1. monoclinic Gd₃RbNa₂S₆ [C2/m, No. 12]: HSE06 (remark: another spin order may be lower) total magnetization per formula unit 21.0 μ_B
2. CaCu3O4 [Pm-3n]: r²SCAN total magnetization per formula unit 0.00 μ_B